Simulation summary

Crystal  System  Method  Result
yavapaiite-type BaGe(PO₄)₂  neutral oxygen monovacancy (VO), O-rich chemical potentials, position 4i, (x, y, z) = (0.23, 0, 0.55)  r2SCAN meta-GGA  unrelaxed formation energy 5.03 eV; change of net moment 0.0 μB
1L WSi₂N₄/Cd (0001) interface  -  r²SCAN+rVV10  unrelaxed work of separation 0.396 J/m²; spacing 3.36 Å; work function of the contact 3.92 eV; change of vacuum level on adding the sheet -0.585 eV